Co3 Ta1 (I4/mmm); DFT-PBEsol; volume of the conventional unit cell (8 atoms) 94.12 Å³; volume per atom 11.77 Å³
Co3 Cu3 Fe1 W1 (P-4m2); EAM (force field); volume of the conventional unit cell (8 atoms) 96.01 Å³